{"compound": "ordered Cd0.75Zn0.25Te", "space_group": "P-43m, no. 215", "system": "tellurium on the zinc site (Te_Zn)", "method": "HSE06", "transition level above valence band (-1/-2) [eV]": 1.53, "transition level below conduction band (-1/-2) [eV]": 0.18}
{"compound": "Ga2CoY5", "space_group": "Pbam, no. 55", "method": "r2SCAN", "electrons per atom (filled shells, Ga 4p)": 2.5, "band centre from the Fermi level (filled shells, Ga 4p) [eV]": -1.49}
{"compound": "anti-Ruddlesden-Popper Sr4P2O", "space_group": "I4/mmm, no. 139", "method": "AFQMC on cohesion (with the RPA's size correction)", "cohesive energy by AFQMC [eV per atom]": 4.081, "share of the cohesive energy that comes from correlation [%]": 38}
{"compound": "δ-aluminium oxide hydroxide", "space_group": "Pmn21, no. 31", "system": "at 600 K", "method": "r2SCAN", "median free path (heat carriers) [nm]": 8.1, "median speed (heat carriers) [km/s]": 5.3, "median lifetime (heat carriers) [ps]": 1.5}